Computed values

With r2SCAN+rVV10, we obtain for monoclinic RbIn5Br6 (C2/m) a field gradient Vzz (Rb) of -1.29 ×10²¹ V/m², a field gradient's asymmetry (Rb) of 0.75, a quadrupole coupling size (Rb) of 4.17 MHz and a highest NQR line (Rb) of 2.27 MHz. Calculations on Al(Sn) in monoclinic Cu2CdSnTeSe3 (Cm) with HSE06 hybrid DFT yield a transition level above valence band (0/-1) of 0.04 eV and a transition level below conduction band (0/-1) of 0.56 eV.